Crystal, Symmetry, Functional, Result
orthorhombic GaVO3, Pnma, HSE, sizes of the largest moments within atomic spheres (V) 1.52 μB
rhombohedral Ca2BiIrO6, R-3, HSE, sizes of the largest moments within atomic spheres (Ir) 0.91 μB
tetragonal Rb2LiCaF6, P4/mmm, HSE, sizes of the largest moments within atomic spheres (F) 0.38 μB
triclinic Cd2Fe(PO4)2, P-1, HSE, sizes of the largest moments within atomic spheres (Fe) 3.44 μB